Calculated properties

- NpAsTe (P4/nmm, tetragonal): WC (remark: other calculations of this phase find no net moment) magnetic moment 3.58 μB per formula unit
- VSnO$_4$ (I4$_1$md, tetragonal): r2SCAN magnetic moment 0.00 μB per formula unit
- ScV5Ge5 (C2/m): r2SCAN (remark: the magnetic order is undecided) magnetic moment 0.82 μB per formula unit
- GaMn$_3$Zr$_2$ (P6$_3$/mmc, hexagonal): PBE magnetic moment 0.00 μB per formula unit